r2SCAN meta-GGA run on MgFeTi4O10 (magnesium iron titanium oxide) (Amm2, no. 38) finished: volume per atom = 11.4 Å³ per atom